{"compound": "GaLa2Pd4Pt2", "space_group": "C2/m, monoclinic", "method": "DFT (LDA)", "calculated energy band gap [eV]": 0.0}
{"compound": "Fe2Pt", "space_group": "Immm, orthorhombic", "method": "DFT-r2SCAN", "450 nm reflectance [%]": 56, "550 nm reflectance [%]": 59, "633 nm reflectance [%]": 61, "650 nm reflectance [%]": 61}